formula & symmetry & theory & density of states at the Fermi energy [per eV per atom] \\
\hline
Mo$_{5}$NiRh$_{6}$ & #71 & r2SCAN & 0.64 \\
Y$_{3}$PN$_{5}$ & #140 & r2SCAN & 0.41 \\
CuInBi & #216 & r2SCAN & 0.43 \\
Mg$_{13}$Ag$_{2}$ & #2 & r2SCAN & 0.34 \\